Computed values

When Cs2VSe3 [Cmcm] is calculated with r2SCAN+rVV10, the valence band effective density of states Nv at room temperature is 1.3e+21 cm^-3, the separation of the two highest valence bands in the VBM spin channel is 0.00 eV and the magnitude of the VBM offset between spin channels is 0.11 eV. When PuHg₂TlBr₈ [P-1, no. 2] is calculated with r2SCAN+rVV10, the valence band effective density of states Nv at room temperature is 1.8e+21 cm^-3, the separation of the two highest valence bands in the VBM spin channel is 0.17 eV and the magnitude of the VBM offset between spin channels is 1.20 eV. We ran r2SCAN+U on RaMn₂O₉P₂ [C2, no. 5] and found that its valence band effective density of states Nv at room temperature is 6.7e+20 cm^-3, its separation of the two highest valence bands in the VBM spin channel is 0.11 eV and its magnitude of the VBM offset between spin channels is 0.68 eV. We ran r2SCAN+U on monoclinic Mo₉O₂₆ [P2/c, no. 13] and found that its valence band effective density of states Nv at room temperature is 4.8e+19 cm^-3, its separation of the two highest valence bands in the VBM spin channel is 0.75 eV and its magnitude of the VBM offset between spin channels is 0.27 eV. When Sr(XeF2)3(PF6)2 [C2/m] is calculated with r2SCAN+rVV10, the valence band effective density of states Nv at room temperature is 2.4e+21 cm^-3 and the energy separation between the two highest valence bands is 0.00 eV. When K₂Fe₂O₇B₂ [P321, no. 150] is calculated with r2SCAN+U, the valence band effective density of states Nv at room temperature is 6.6e+20 cm^-3, the separation of the two highest valence bands in the VBM spin channel is 0.00 eV and the magnitude of the VBM offset between spin channels is 0.03 eV. When C₂₈H₂₈N₂NiO₂S₄ [P-1, no. 2] is calculated with r2SCAN+rVV10, the valence band effective density of states Nv at room temperature is 4.3e+20 cm^-3, the separation of the two highest valence bands in the VBM spin channel is 0.38 eV and the magnitude of the VBM offset between spin channels is 0.80 eV. We ran r²SCAN on PdLiNa₂F₆ [P2₁/c, no. 14] and found that its valence band effective density of states Nv at room temperature is 3.1e+20 cm^-3, its separation of the two highest valence bands in the VBM spin channel is 0.00 eV and its magnitude of the VBM offset between spin channels is 1.10 eV.